BaAg<sub>6</sub>O<sub>4</sub> (space group #52) / DFT (r2SCAN) / formation energy: -0.69 eV per atom
GeTaF7 (space group P21/m) / r2SCAN+rVV10 / formation energy: -3.06 eV per atom
C<sub>3</sub>H<sub>5</sub>N<sub>5</sub>O<sub>6</sub> (space group #2) / r2SCAN+rVV10 / formation energy: -0.21 eV per atom
Ho<sub>5</sub>AsTe<sub>5</sub> (space group #12) / r2SCAN+rVV10 / formation energy: -1.68 eV per atom
Cs2PdSe8 (space group I41/acd) / HSEsol / formation energy: -0.59 eV per atom
Al<sub>3</sub>As<sub>2</sub>Sb (space group #44) / hybrid DFT (HSE06) (remark: doubtful: it includes the strain energy of another functional's geometry) / formation energy: -0.50 eV per atom
LaCuSb (space group #187) / DFT-PBEsol / formation energy: -0.79 eV per atom
Ti<sub>4</sub>GeC<sub>2</sub>P (space group #187) / DFT (r2SCAN) / formation energy: -1.04 eV per atom
TaGe2 (space group Pnma) / DFT (r2SCAN) / formation energy: -0.15 eV per atom
CaGaN (space group #129) / DFT (r2SCAN) / formation energy: -0.86 eV per atom
TaCo<sub>4</sub>Ga<sub>3</sub> (space group #139) / rSCAN (remark: doubtful: it includes the strain energy of another functional's geometry) / formation energy: -0.29 eV per atom
Ba<sub>2</sub>AsI (space group #160) / DFT-PBEsol / formation energy: -1.55 eV per atom
MgPt<sub>2</sub>Al (space group #123) / hybrid DFT (HSE06) (remark: doubtful: it includes the strain energy of another functional's geometry) / formation energy: -1.10 eV per atom
Ca3WO6 (space group P21/c) / BEEF-vdW, with its ensemble's spread / formation energy: -2.87 eV per atom [expt.: formation enthalpy -2933 kJ/mol (298 K)]
InThMo2N5 (space group R3) / DFT (r2SCAN) / formation energy: -0.74 eV per atom
CaCuSi<sub>3</sub> (space group #107) / hybrid DFT (HSE06) (remark: doubtful: it includes the strain energy of another functional's geometry) / formation energy: -0.21 eV per atom
Tl<sub>2</sub>CaTa<sub>2</sub>O<sub>7</sub> (space group #12) / r2SCAN+rVV10 / formation energy: -2.66 eV per atom
V<sub>2</sub>Pd<sub>4</sub>Au<sub>3</sub> (space group #71) / DFT (r2SCAN) / formation energy: -0.21 eV per atom
Pb2ZnSeTe2 (space group I4/mmm) / DFT-PBEsol / formation energy: -0.26 eV per atom
SrCo<sub>2</sub>O<sub>4</sub> (space group #11) / r2SCAN+U / formation energy: -1.78 eV per atom
TiPbSe (space group #129) / DFT (r2SCAN) / formation energy: -0.36 eV per atom
CuCd<sub>15</sub>Ge<sub>15</sub>BiAs<sub>32</sub> (space group #81) / DFT (r2SCAN) / formation energy: -0.13 eV per atom
CaVC (space group #2) / DFT (r2SCAN) / formation energy: -0.24 eV per atom
Ni3Ga2Sb (space group P6/mmm) / DFT (LDA) / formation energy: -0.35 eV per atom